r2SCAN meta-GGA gives tetragonal YGeSe (I4/mmm) an unscreened plasma energy of the conduction electrons of 5.23 eV, a lowest bare plasma energy over all polarisations of 0.88 eV, a lowest plasmon energy of 17.15 eV, a quasi-static Q$_{LSPR}$ (−ε$_1$/ε$_2$) at 633 nm of 0.16 and a solar absorptance of an opaque sample of 48 %. r²SCAN and r²SCAN+rVV10 gives orthorhombic Ge$_4$TeSe$_3$ (Pmn2$_1$) (remark: has imaginary modes) an ε$_{inf}$ of 30.0, a n of 5.47, a n$_{max}$ − n$_{min}$ of 1.127, a R (below E$_g$) of 0.478, an electronic polarizability of 41.9 Å³ per formula unit and a largest ω$_{LO}$ among the polar modes of 193 cm-1. r²SCAN+rVV10 with HSE06 band edges predicts that a missing copper atom (VCu) in tetragonal AgCuCdSiTe$_4$ (I$\bar{4}$) (growth conditions most conducive to defect formation) has a formation energy at the VBM for charge state 0 of 0.33 eV and a formation energy at the VBM for charge state -1 of 0.37 eV. r2SCAN meta-GGA gives X1-erbium monosilicate a heat of formation of -3.69 eV/atom. r2SCAN meta-GGA gives orthorhombic TlCe$_2$CuS$_4$ (Cmcm) a b-axis hole effective mass of 34 m₀. r2SCAN meta-GGA gives tetragonal Rb$_5$AuO$_2$Te (P4/mmm) a lowest q = 0 optical phonon frequency ν$_{opt}$ (minus sign if imaginary) of 45.28 cm-1. r2SCAN meta-GGA gives orthorhombic MgTaPt$_2$ (Pmm2) an avg. Bader charge (Mg) of 1.63 e, an avg. Bader charge (Ta) of 1.39 e and an avg. Bader charge (Pt) of -1.51 e. r²SCAN+rVV10 gives Fm-3m Rh2P(100) on R-3m Ba3Nb2O8(01-12), fit 2 (remark: this method failed a lab check: work of separation) a work of separation of 1.07 J/m². r2SCAN meta-GGA predicts that monoclinic copper pyrovanadate (Cu$_2$V$_2$O$_7$) (C2/c) has a net magnetization of 0.00 μB/atom. r2SCAN meta-GGA predicts that orthorhombic Hf$_2$IrSi$_2$ (Immm) has an avg. Bader charge (Hf) of 1.56 e, an avg. Bader charge (Ir) of -2.24 e and an avg. Bader charge (Si) of -0.44 e. r2SCAN meta-GGA predicts that rhombohedral Pt$_3$Mn$_4$ (R3) (remark: not the ground state) has a C$_{13}$ of 88.37 GPa, a C$_{33}$ of 227.5 GPa, a C$_{44}$ of 48.80 GPa, a maximum site-projected spin moment of 4.083 μB, an isotropic Poisson ratio (VRH) of 0.326 and a speed of sound (longitudinal, polycrystalline) of 4.119 km s⁻¹. r²SCAN+rVV10 with HSE06 band edges predicts that R-3m YOF(0001) on P41212 TeO2(110) has a valence band offset E$_v$(YOF) − E$_v$(TeO$_2$) of -0.61 eV and a conduction band offset E$_c$(YOF) − E$_c$(TeO$_2$) of 1.92 eV. r²SCAN+U shifted to the HSE06 gap gives tetragonal RbSrUO$_4$ (I4mm) a direct absorption onset at α = 1 μm⁻¹ of 5.21 eV, a calculated offset of the absorption onset above the band gap of 1.52 eV, a direct absorption onset at α = 10 μm⁻¹ of 5.62 eV, an α at 589 nm (direct transitions only) of 0.00 per μm and an ideal solar conversion efficiency of a 0.5 micron thick PV cell without phonon-assisted absorption of 0.0 %. DFT (PBEsol) predicts that an aluminum atom occupying a cadmium lattice site (AlCd) in stannite-type Cu$_2$CdSnTe$_4$ (1 out of 4) has an energy of substitution of 0.16 eV. r²SCAN+rVV10 predicts that C11H12N2O3S (P-1) has a cell volume per atom of 9.2 A^3/atom. HSE06 hybrid DFT predicts that In2TlAl2Sb5 (Imm2) (at 6 GPa) has a calculated electronic band gap of 1.05 eV. r2SCAN meta-GGA predicts that monoclinic Ca$_2$TiO(PO$_4$)$_2$ (Cc) has a C44 of 55.8 GPa, a C55 of 58.9 GPa, a C66 of 18.6 GPa, a C15 of -20.4 GPa, a C25 of 9.0 GPa and a C35 of 15.6 GPa. r²SCAN+rVV10 gives orthorhombic Cs$_2$LiCaBr$_5$ (Cmc2$_1$) a cell volume per atom of 35.6 A^3/atom. PET-OMat-S (machine-learned potential) gives trigonal CsScMnCl$_6$ (P312) a bulk modulus K of 15 GPa. r2SCAN meta-GGA gives cubic Sc$_2$NiGa (Fm$\bar{3}$m) an avg. Bader charge (Sc) of 1.47 e, an avg. Bader charge (Ni) of -1.43 e and an avg. Bader charge (Ga) of -1.52 e. optB88-vdW gives a thin (10$\bar{1}$0)-oriented layer of Nb$_6$CN$_2$ (around 9 Å in thickness, indices relative to the ordered structure's axes, outermost Nb exchanged for W) a calculated electronic band gap of 0.00 eV. HSE06 + SOC predicts that p-type transport in triclinic ZnGaAlTeSe$_3$ (P1) has a Seebeck coefficient at 900 K and a carrier concentration of 1e+18 cm⁻³ of 674 μV/K, a Seebeck coefficient at 900 K and a carrier concentration of 1e+19 cm⁻³ of 476 μV/K, a Seebeck coefficient at 900 K and a carrier concentration of 1e+20 cm⁻³ of 288 μV/K and a Seebeck coefficient at 900 K and a carrier concentration of 1e+21 cm⁻³ of 133 μV/K. r2SCAN meta-GGA predicts that Ta2IrPd (P4/mmm) (remark: metallic, and in good metals electrons carry most of the heat) has a K/μ of 2.46, a longitudinal speed of sound of 4.74 km s⁻¹, a transverse sound velocity of 2.44 km s⁻¹, a mean sound velocity v$_m$ of 2.73 km s⁻¹, a Debye temperature θ$_D$ of 323 K and a κ$_L$,min of 0.84 W/mK. r²SCAN+rVV10 with HSE06 band edges gives I4/mmm ZrAl3(001) on P63mc BeO(10-10) (remark: this method failed a lab check: a barrier's change between two metals on one substrate) a Φ$_{Bn}$ of 4.56 eV and a Φ$_{Bp}$ of 5.03 eV.